chalcopyrite As2SnZn (I-42d, #122) by DFT (r2SCAN) => cell volume 404.8 Å³, number of formula units Z 4
Rn (Fm-3m) by HSE06+D3 => cell volume 308.5 Å³, number of atoms in the cell 4
lanthanum lutetium arsenide (LaLu3As4) (Cmmm, #65) by PET-OMat-S (machine-learned potential) => cell volume (Z = 2) 397.2 Å³
aluminum indium antimonide (AlIn3Sb4) (Cm, #8) by PET-OMat-S (machine-learned potential) => cell volume 558.1 Å³, number of formula units Z 2
gold indium antimonide (Au4In3Sb) (Pmm2, #25) by PET-OMat-S (machine-learned potential) (remark: doubtful: it relaxed to a cell whose proportions differ from the given one's by over 8%) => cell volume (Z = 1) 177.5 Å³
Sn2PbSeTe2 (P21/m) by DFT-PBE => cell volume 383.0 Å³, number of atoms in the cell 12, volume per atom 31.92 Å³
inverse perovskite CInSc3 by DFT-PBE => cell volume 94.30 Å³, number of atoms in the cell 5
BaO6TeTi (P312, #149) by DFT-PBE => cell volume (Z = 1) 140.0 Å³
yttrium indium nitride (Y6In2N) (Fm-3m, #225) by PET-OMat-S (machine-learned potential) => cell volume 921.0 Å³, number of atoms in the cell 36
Hf2Ti3Ge3 (P63/mcm) by DFT (r2SCAN) => cell volume (16 atoms) 282.6 Å³
cadmium telluride (CdTe) by DFT (r2SCAN) => cell volume (8 atoms) 282.1 Å³
CeAl2 (Fd-3m) by DFT-PBEsol => cell volume (24 atoms) 487.0 Å³, volume per atom 20.29 Å³